First-principles data

At the HSE06 level, HgCd3Zn2S4Se2 (#1) shows a cell volume of 296.5 Å³ and a number of formula units Z of 1.

At the r²SCAN+rVV10 level, Sn8Te4Se3S (#166) shows a cell volume (hexagonal axes, 48 atoms) of 1380 Å³.

According to PW91, CaBa2TeO6 (#87) has a cell volume of 304.8 Å³ and a number of atoms in the cell of 20.

At the r²SCAN level, BaCaCd2Ag2 (P-3m1) shows a cell volume (6 atoms) of 168.4 Å³.

At the PBEsol level, Pd3PtGe2Si2 (#6) shows a cell volume of 122.3 Å³ and a number of formula units Z of 1.

According to r²SCAN+U, Cr4Bi3GdO12 (#6) has a cell volume (Z = 1) of 231.0 Å³.

According to HISS, Al2Ga3N3As2 (#160) has a cell volume (hexagonal axes, Z = 3) of 445.8 Å³.

According to PBE, AlYIn2N4 (#8) has a cell volume of 241.5 Å³ and a number of formula units Z of 2.

At the r²SCAN level, CrNiSi2 (Pnnm) shows a cell volume of 587.0 Å³, a number of formula units Z of 12 and a volume per atom of 12.23 Å³.

At the r²SCAN level, wakefieldite (yttrium vanadate) shows a cell volume of 320.7 Å³ and a number of atoms in the cell of 24.

At the rVV10 level, 2H-tungsten(IV) telluride shows a cell volume (6 atoms) of 159.8 Å³.

According to r²SCAN+SOC, Ir2Ag5 (C2/m) has a cell volume (Z = 2) of 231.0 Å³ and a volume per atom of 16.50 Å³.

According to TPSS, SnPb6O8 (#225) has a cell volume (Z = 4) of 1093 Å³ and a volume per atom of 18.22 Å³.

At the r²SCAN+rVV10 level, InKS (#63) shows a cell volume of 347.7 Å³, a number of atoms in the cell of 12 and a volume per atom of 28.97 Å³.

According to r²SCAN, HfNiCsS3 (#2) has a cell volume of 292.6 Å³, a number of atoms in the cell of 12 and a volume per atom of 24.38 Å³.

At the HSE06 level, Pt2Rh3RuIr (#8) shows a cell volume of 195.3 Å³ and a number of formula units Z of 2.

At the PBEsol level, MnAl (Pm-3m) shows a cell volume (2 atoms) of 24.74 Å³ and a volume per atom of 12.37 Å³.

According to r²SCAN+rVV10, SnRbF3 (#59) has a cell volume (10 atoms) of 207.0 Å³.

At the MACE-MPA-0+D3(BJ) (machine-learned potential) level, Hf3ZrO8 (I-42m) shows a cell volume of 268.2 Å³ and a number of formula units Z of 2.

At the r²SCAN+rVV10 level, CePb3Li2Se6 (#12) shows a cell volume (Z = 2) of 623.8 Å³.

At the r²SCAN level, Nb6C5O2 (#166) shows a cell volume (hexagonal axes) of 450.1 Å³ and a number of atoms in the cell of 39.

According to PBEsol, SnGe (F-43m) has a cell volume of 228.0 Å³ and a number of atoms in the cell of 8.

According to r²SCAN, CoTa2 (#140) has a cell volume of 183.9 Å³ and a number of atoms in the cell of 12.

According to r²SCAN+D4, Bi2OSBr2 (P-4m2) has a cell volume of 141.6 Å³ and a number of atoms in the cell of 6.